Computed values

Co4Al3Si (space group P4/mmm); DFT-PBEsol; unit cell volume 88.33 Å³; number of atoms in the cell 8
PbYbSnTe3 (space group P3m1); r²SCAN+rVV10; unit cell volume 195.1 Å³; number of atoms in the cell 6
AgCu2Sn (space group F-43m); DFT-PBE; unit cell volume 263.3 Å³; number of atoms in the cell 16
SrAlH3 (space group P2_1/m); DFT-HSE06; unit cell volume 142.8 Å³; number of formula units Z 2; volume per atom 14.28 Å³
kesterite Cu2ZnGeS4 (space group I-4); DFT-HSE06; unit cell volume 302.8 Å³; number of atoms in the cell 16
1T-palladium diselenide; DFT-r2SCAN; unit cell volume (Z = 1) 61.54 Å³
CrGa (space group P4/nmm); DFT-HSE06; unit cell volume 51.62 Å³; number of formula units Z 2
CuFeF4 (space group Pbcn); PBE+U; unit cell volume (24 atoms) 294.5 Å³
Ta3Co5 (space group R-3m); DFT-r2SCAN; unit cell volume (hexagonal axes, Z = 9) 952.6 Å³
MgScAu2 (space group Fm-3m); SevenNet-l3i5 (machine-learned potential); unit cell volume 302.7 Å³; number of formula units Z 4
CsScS2 (space group R-3m); PET-MAD-S 1.6 (machine-learned potential); unit cell volume (hexagonal axes, Z = 3) 311.4 Å³
CH3Cl (space group P2_1/c); PET-OMat-S+D3(BJ) (machine-learned potential); unit cell volume (20 atoms) 256.9 Å³; volume per atom 12.84 Å³
Sr2SnWO6 (space group P-3); DFT-r2SCAN; unit cell volume (Z = 8) 1134 Å³
NaPaS3 (space group R-3); r²SCAN+rVV10; unit cell volume (hexagonal axes) 779.4 Å³; number of formula units Z 6; volume per atom 25.98 Å³
Li2PtS2 (space group Cmc2_1); DFT-PBEsol; unit cell volume (Z = 4) 319.6 Å³
Zr2CrMnCo2 (space group Cmcm); PET-OMat-S (machine-learned potential); unit cell volume 342.8 Å³; number of formula units Z 4; volume per atom 14.29 Å³
Mn3Co2Ge5 (space group P2_1/m); DFT-r2SCAN; unit cell volume 639.2 Å³; number of atoms in the cell 40
BaCoN (space group Cmcm); DFT-r2SCAN; unit cell volume 257.5 Å³; number of atoms in the cell 12
FePtB (space group Cmcm); DFT-r2SCAN; unit cell volume (Z = 4) 130.7 Å³
Li2CaOsN4 (space group I-42m); DFT-PBE; unit cell volume (Z = 2) 200.8 Å³
RbLiZnO2 (space group C2/m); DFT-PBEsol; unit cell volume (Z = 4) 269.5 Å³
AgMnTe4 (space group C2/m); r²SCAN+rVV10; unit cell volume (12 atoms) 327.7 Å³
WVGe (space group P4/nmm); r²SCAN+D3(BJ); unit cell volume (Z = 2) 85.71 Å³; volume per atom 14.29 Å³
W2RhCo (space group P4/mmm); SevenNet-l3i5 (machine-learned potential); unit cell volume (Z = 1) 55.78 Å³
NaPb4CuTe5 (space group I-4); DFT-r2SCAN; unit cell volume (22 atoms) 711.9 Å³
LaH2F (space group P6/mmm); SevenNet-l3i5+D3(BJ) (machine-learned potential); unit cell volume 65.95 Å³; number of atoms in the cell 4
Sc2FeB6 (space group Pbam); DFT-r2SCAN; unit cell volume 324.0 Å³; number of formula units Z 4
K2ZnTe2 (space group Ibam); r²SCAN+rVV10; unit cell volume (20 atoms) 694.4 Å³
V5Pd (space group Cmmm); r²SCAN+SOC; unit cell volume (12 atoms) 161.2 Å³; volume per atom 13.43 Å³
Nb3Mn6GaGe2 (space group Immm); DFT-r2SCAN; unit cell volume 355.4 Å³; number of formula units Z 2; volume per atom 14.81 Å³
titania (space group P3_121); DFT-PBE; unit cell volume 180.8 Å³; number of formula units Z 3; volume per atom 20.09 Å³
VCoGa8 (space group P4/nmm); DFT-r2SCAN; unit cell volume 350.4 Å³; number of formula units Z 2